According to HSE06, on the structure from r2SCAN+rVV10, BiCuP$_2$Se$_6$ in R-3 has an electronic contribution to the relative permittivity at the HSE06 level of 8.55.